Calculations on AlPtS2 (space group R-3m) with DFT-HSE06 yield a density of electronic states g(E) within roughly 0.2 eV on either side of the Fermi level of 0.282 states/eV per atom and an average electron speed at the Fermi level of 5.553 10⁵ m/s.